Reported measurements

## Au
Measured results
Sommerfeld coefficient: 0.725 mJ/(mol K²)